compound & space group & functional & result & measured \\
\hline
β′-molybdenum(VI) oxide & - & r2SCAN meta-GGA & elastic shear modulus 42.2 GPa; Young's modulus of elasticity 89.5 GPa; ν 0.06; density 4.46 g/cm3; B 30.5 GPa; universal anisotropic index 0.91 & MoO3 (molybdite, orthorhombic, Pnma): density 4.692 g/cm³ (294 K) \\
Cs2ScZr5N8 & P-3m1 & r²SCAN+rVV10 & elastic shear modulus 87 GPa; Young's modulus of elasticity 219 GPa & - \\
C11H8CdClN3S & P-1 & r²SCAN+rVV10 & elastic shear modulus 6.7 GPa; Young's modulus of elasticity 17.7 GPa; ν 0.32; density 2.07 g/cm3; B 14.3 GPa; universal anisotropic index 5.2 & - \\
ammineite (Cu(NH3)2Cl2) & - & r²SCAN+rVV10 & elastic shear modulus 12.3 GPa; Young's modulus of elasticity 31.7 GPa; ν 0.29; density 2.43 g/cm3; B 25.0 GPa; universal anisotropic index 0.12 & Cu(NH3)2Cl2 (phase not stated): density 2.32 g/cm³ (298 K) \\
NbVS2 & Pnma & r2SCAN meta-GGA & elastic shear modulus 78.6 GPa; Young's modulus of elasticity 182 GPa; ν 0.16; density 5.45 g/cm3; B 89.5 GPa; universal anisotropic index 0.35 & - \\
Na2BaCoV2O8 & P-3 & r²SCAN+U & elastic shear modulus 34.0 GPa; Young's modulus of elasticity 89.3 GPa; ν 0.31; density 4.21 g/cm3; B 79.1 GPa; universal anisotropic index 0.30 & - \\
YBiHf2O8 & P-1 & GGA-PBEsol & elastic shear modulus 56 GPa; Young's modulus of elasticity 145 GPa & - \\
Nb2SiTe4 & P21/c & r2SCAN meta-GGA & elastic shear modulus 19 GPa; Young's modulus of elasticity 46 GPa & - \\